Calculated properties

When ZrVO4 (space group C2/m) (at 300 K) is calculated with r2SCAN+U, the frequency ω at which the normalized cumulative κL of 100 nm grains reaches 50% is 83 cm⁻¹ and the frequency ω at which the normalized cumulative κL of 100 nm grains reaches 90% is 334 cm⁻¹.
When orthorhombic ZrGeTeSe3 (space group Cmc21) (at 300 K) is calculated with r2SCAN+rVV10, the frequency ω at which the normalized cumulative κL of 100 nm grains reaches 50% is 50 cm⁻¹ and the frequency ω at which the normalized cumulative κL of 100 nm grains reaches 90% is 99 cm⁻¹.
When monoclinic CuMg(SeO4)2 (space group P21/c) (at 600 K) is calculated with r²SCAN, the frequency ω at which the normalized cumulative κL of 100 nm grains reaches 50% is 60 cm⁻¹ and the frequency ω at which the normalized cumulative κL of 100 nm grains reaches 90% is 235 cm⁻¹.
We ran r2SCAN+rVV10 on K2Bi8Se13 (space group C2/m) (at 300 K) and found that its frequency ω at which the normalized cumulative κL of 100 nm grains reaches 50% is 27 cm⁻¹ and its frequency ω at which the normalized cumulative κL of 100 nm grains reaches 90% is 93 cm⁻¹.
We ran r²SCAN on NaSr3TaO6 (space group R-3c) (at 300 K) and found that its frequency ω at which the normalized cumulative κL of 100 nm grains reaches 50% is 74 cm⁻¹ and its frequency ω at which the normalized cumulative κL of 100 nm grains reaches 90% is 207 cm⁻¹.
We ran r2SCAN+rVV10 on tetragonal Ba2HI2F (space group P-4m2) (at 300 K) and found that its frequency ω at which the normalized cumulative κL of 100 nm grains reaches 50% is 56 cm⁻¹ and its frequency ω at which the normalized cumulative κL of 100 nm grains reaches 90% is 87 cm⁻¹.
We ran r2SCAN+rVV10 on cubic lead polonide (PbPo) (space group Fm-3m) (at 300 K) and found that its frequency ω at which the normalized cumulative κL of 100 nm grains reaches 50% is 35 cm⁻¹ and its frequency ω at which the normalized cumulative κL of 100 nm grains reaches 90% is 69 cm⁻¹.
We ran r²SCAN on rhombohedral YBiO3 (space group R-3) (at 300 K) and found that its frequency ω at which the normalized cumulative κL of 100 nm grains reaches 50% is 57 cm⁻¹ and its frequency ω at which the normalized cumulative κL of 100 nm grains reaches 90% is 281 cm⁻¹.
We ran r²SCAN on orthorhombic HoScS3 (space group Pnma) (at 300 K) and found that its frequency ω at which the normalized cumulative κL of 100 nm grains reaches 50% is 61 cm⁻¹ and its frequency ω at which the normalized cumulative κL of 100 nm grains reaches 90% is 259 cm⁻¹.
When hexagonal FrAs4O6Cl (space group P6/mmm) (at 300 K) is calculated with r2SCAN+rVV10, the frequency ω at which the normalized cumulative κL of 100 nm grains reaches 50% is 143 cm⁻¹ and the frequency ω at which the normalized cumulative κL of 100 nm grains reaches 90% is 238 cm⁻¹.
When monoclinic Pb2CdTeO6 (space group C2/c) (at 300 K) is calculated with r²SCAN, the frequency ω at which the normalized cumulative κL of 100 nm grains reaches 50% is 42 cm⁻¹ and the frequency ω at which the normalized cumulative κL of 100 nm grains reaches 90% is 354 cm⁻¹.
When orthorhombic CaY2Ge4O12 (space group Cmme) (at 600 K) is calculated with r²SCAN, the frequency ω at which the normalized cumulative κL of 100 nm grains reaches 50% is 66 cm⁻¹ and the frequency ω at which the normalized cumulative κL of 100 nm grains reaches 90% is 331 cm⁻¹.
When tetragonal TbSF (space group P4/nmm) (at 600 K) is calculated with r²SCAN, the frequency ω at which the normalized cumulative κL of 100 nm grains reaches 50% is 78 cm⁻¹ and the frequency ω at which the normalized cumulative κL of 100 nm grains reaches 90% is 247 cm⁻¹.
When CuMnVS4 (space group Imma) (at 600 K) is calculated with r²SCAN, the frequency ω at which the normalized cumulative κL of 100 nm grains reaches 50% is 60 cm⁻¹ and the frequency ω at which the normalized cumulative κL of 100 nm grains reaches 90% is 151 cm⁻¹.
When Zn3MnS4 (space group P3m1) (at 600 K) is calculated with r²SCAN, the frequency ω at which the normalized cumulative κL of 100 nm grains reaches 50% is 65 cm⁻¹ and the frequency ω at which the normalized cumulative κL of 100 nm grains reaches 90% is 132 cm⁻¹.
When rhombohedral magnesium orthotellurate (Mg3TeO6) (space group R3) (at 600 K) is calculated with r²SCAN, the frequency ω at which the normalized cumulative κL of 100 nm grains reaches 50% is 104 cm⁻¹ and the frequency ω at which the normalized cumulative κL of 100 nm grains reaches 90% is 274 cm⁻¹.
We ran r2SCAN+rVV10 on cubic cesium hexachlororhenate (Cs2ReCl6) (space group Fm-3m) (at 300 K) and found that its frequency ω at which the normalized cumulative κL of 100 nm grains reaches 50% is 32 cm⁻¹ and its frequency ω at which the normalized cumulative κL of 100 nm grains reaches 90% is 59 cm⁻¹.
When cubic cobalt indate (CoIn2O4) (space group Fd-3m) (at 600 K) is calculated with r2SCAN+U, the frequency ω at which the normalized cumulative κL of 100 nm grains reaches 50% is 75 cm⁻¹ and the frequency ω at which the normalized cumulative κL of 100 nm grains reaches 90% is 174 cm⁻¹.
When rhombohedral In7Te10 (space group R32) (at 600 K) is calculated with r2SCAN+rVV10, the frequency ω at which the normalized cumulative κL of 100 nm grains reaches 50% is 14 cm⁻¹ and the frequency ω at which the normalized cumulative κL of 100 nm grains reaches 90% is 47 cm⁻¹.
When hexagonal ZIS (space group P-3m1) (at 300 K) is calculated with r2SCAN+rVV10, the frequency ω at which the normalized cumulative κL of 100 nm grains reaches 50% is 60 cm⁻¹ and the frequency ω at which the normalized cumulative κL of 100 nm grains reaches 90% is 93 cm⁻¹.
We ran r²SCAN on AgScSe2 (space group P212121) (at 300 K) and found that its frequency ω at which the normalized cumulative κL of 100 nm grains reaches 50% is 40 cm⁻¹ and its frequency ω at which the normalized cumulative κL of 100 nm grains reaches 90% is 221 cm⁻¹.
When orthorhombic Ca2MgSbAs (space group Cmc21) (at 600 K) is calculated with r2SCAN+rVV10, the frequency ω at which the normalized cumulative κL of 100 nm grains reaches 50% is 56 cm⁻¹ and the frequency ω at which the normalized cumulative κL of 100 nm grains reaches 90% is 126 cm⁻¹.
We ran r2SCAN+rVV10 on rhombohedral Ba4CaSe5 (space group R-3m) (at 600 K) and found that its frequency ω at which the normalized cumulative κL of 100 nm grains reaches 50% is 57 cm⁻¹ and its frequency ω at which the normalized cumulative κL of 100 nm grains reaches 90% is 99 cm⁻¹.
We ran r2SCAN+rVV10 on MnZrTe3 (space group P21/m) (at 600 K) and found that its frequency ω at which the normalized cumulative κL of 100 nm grains reaches 50% is 43 cm⁻¹ and its frequency ω at which the normalized cumulative κL of 100 nm grains reaches 90% is 114 cm⁻¹.
When rhombohedral NaBa3TaS6 (space group R-3c) (at 300 K) is calculated with r2SCAN+rVV10, the frequency ω at which the normalized cumulative κL of 100 nm grains reaches 50% is 44 cm⁻¹ and the frequency ω at which the normalized cumulative κL of 100 nm grains reaches 90% is 109 cm⁻¹.
When monoclinic CoMnSc2O6 (space group P21/c) (at 300 K) is calculated with r2SCAN+U, the frequency ω at which the normalized cumulative κL of 100 nm grains reaches 50% is 100 cm⁻¹ and the frequency ω at which the normalized cumulative κL of 100 nm grains reaches 90% is 330 cm⁻¹.
When DyBi2O4I (space group P4/mmm) (at 300 K) is calculated with r²SCAN, the frequency ω at which the normalized cumulative κL of 100 nm grains reaches 50% is 73 cm⁻¹ and the frequency ω at which the normalized cumulative κL of 100 nm grains reaches 90% is 306 cm⁻¹.
When orthorhombic UMoO5 (space group Pcca) (at 300 K) is calculated with r2SCAN+U, the frequency ω at which the normalized cumulative κL of 100 nm grains reaches 50% is 87 cm⁻¹ and the frequency ω at which the normalized cumulative κL of 100 nm grains reaches 90% is 326 cm⁻¹.
When La2CoHfO6 (space group P21/c) (at 300 K) is calculated with r2SCAN+U, the frequency ω at which the normalized cumulative κL of 100 nm grains reaches 50% is 62 cm⁻¹ and the frequency ω at which the normalized cumulative κL of 100 nm grains reaches 90% is 220 cm⁻¹.
We ran r2SCAN+U on MgMn2(PO4)2 (space group P-1) (at 300 K) and found that its frequency ω at which the normalized cumulative κL of 100 nm grains reaches 50% is 81 cm⁻¹ and its frequency ω at which the normalized cumulative κL of 100 nm grains reaches 90% is 221 cm⁻¹.
When tetragonal SrAlGeF (space group P4/nmm) (at 600 K) is calculated with r²SCAN, the frequency ω at which the normalized cumulative κL of 100 nm grains reaches 50% is 87 cm⁻¹ and the frequency ω at which the normalized cumulative κL of 100 nm grains reaches 90% is 263 cm⁻¹.
When tetragonal cesium tetraperoxotantalate (Cs3Ta(O2)4) (space group I-42m) (at 300 K) is calculated with r²SCAN, the frequency ω at which the normalized cumulative κL of 100 nm grains reaches 50% is 33 cm⁻¹ and the frequency ω at which the normalized cumulative κL of 100 nm grains reaches 90% is 85 cm⁻¹.